DFT results

LuYIr6B4 (space group P6/mmm); SevenNet-l3i5 (machine-learned potential); unit cell volume (12 atoms): 162.5 Å³